First-principles data

r2SCAN meta-GGA predicts that Pd2In with Co on 2 of 16 Pd sites and Sb on 4 of 8 In sites (remark: it fails the test of stability) has an excess volume relative to the pure elements of -13.47 %, a formation enthalpy of -0.4067 eV/atom and an energy above competing phases of 0.0688 eV/atom.
r2SCAN meta-GGA gives Cu₆Sn₅ (Cu → Ni substitution at 2 of 12 Cu sites) an excess volume relative to the pure elements of -7.30 %, a formation enthalpy of -0.0975 eV/atom and an energy above competing phases of -0.0103 eV/atom.
r2SCAN meta-GGA predicts that CuGa2 with Sn on 3 of 14 Ga sites has an excess volume relative to the pure elements of -6.91 %, a formation enthalpy of -0.0247 eV/atom and an energy above competing phases of 0.048 eV/atom.
r2SCAN meta-GGA predicts that Cu3Sn with Pd on 6 of 30 Cu sites and Ga on 2 of 10 Sn sites has an excess volume relative to the pure elements of -9.52 %, a formation enthalpy of -0.139 eV/atom and an energy above competing phases of 0.058 eV/atom.
r2SCAN meta-GGA predicts that Ni₃Sb (Ni → Cu substitution at 6 of 18 Ni sites) has an excess volume relative to the pure elements of -18.9 %, a formation enthalpy of -0.0648 eV/atom and an energy above competing phases of 0.062 eV/atom.
r2SCAN meta-GGA gives Cu₅Zn₈ with 5/10 substitution of Cu atoms by Pd and 5/16 substitution of Zn atoms by Pb (remark: it fails the test of stability) an excess volume relative to the pure elements of -4.30 %, a formation enthalpy of -0.1031 eV/atom and an energy above competing phases of 0.1771 eV/atom.
r2SCAN meta-GGA predicts that Ni₃Al₄ (Ni → Fe substitution at 7 of 24 Ni sites) has an excess volume relative to the pure elements of -4.96 %, a formation enthalpy of -0.514 eV/atom and an energy above competing phases of 0.011 eV/atom.
r2SCAN meta-GGA gives Cu₂Al₃ (Al → Pb substitution at 2 of 12 Al sites) (remark: it fails the test of stability) an excess volume relative to the pure elements of 3.79 %, a formation enthalpy of -0.0360 eV/atom and an energy above competing phases of 0.16 eV/atom.
r2SCAN meta-GGA gives PdGa with 4/12 substitution of Pd atoms by Fe and 2/12 substitution of Ga atoms by In (remark: it fails the test of stability) an excess volume relative to the pure elements of -12.4 %, a formation enthalpy of -0.391 eV/atom and an energy above competing phases of 0.094 eV/atom.
r2SCAN meta-GGA gives Cu3Al with Ag on 4 of 18 Cu sites and Zn on 3 of 6 Al sites an excess volume relative to the pure elements of -2.40 %, a formation enthalpy of -0.0785 eV/atom and an energy above competing phases of 0.050 eV/atom.
r2SCAN meta-GGA predicts that Cu₆Sn₅ with 2/12 substitution of Cu atoms by Fe and 2/10 substitution of Sn atoms by Bi (remark: it fails the test of stability) has an excess volume relative to the pure elements of -7.46 %, a formation enthalpy of 0.0314 eV/atom and an energy above competing phases of 0.069 eV/atom.
r2SCAN meta-GGA gives Cu₆Sn₅ (Cu → Ni substitution at 2 of 12 Cu sites) an excess volume relative to the pure elements of -7.30 %, a formation enthalpy of -0.0975 eV/atom and an energy above competing phases of -0.0103 eV/atom.